First-principles data

LDA gives YGe2 (I4/mmm) (remark: doubtful: it includes the strain energy of another functional's geometry) an energy relative to the AlB2-type phase of 108.5 meV per atom.

r2SCAN+rVV10 predicts that ordered PdTe1.5S0.5 (Cm) has a net magnetization of 0.00 μB per atom.